Task: estimate the r2SCAN result for infinite-layer NiNdO₂ (remark: 4f moments left out).
Answer: growth of the moments for 1% more volume 0.37 %